Calculations on K2SnGeF6 (space group No. 146) with rev-vdW-DF2 yield a total magnetic moment of 0.00 μB per formula unit.
With DFT-r2SCAN, we obtain for Fe6AlGe2 (space group No. 189) (remark: another spin order may be lower) a total magnetic moment of 15.29 μB per formula unit.
Calculations on PdPtSe3 (space group No. 13) with r²SCAN+rVV10 yield a total spin moment of 0.00 μB/formula unit.
With DFT-r2SCAN, we obtain for BaSeF (space group Cmce) a magnetic moment of 0.00 μB/formula unit.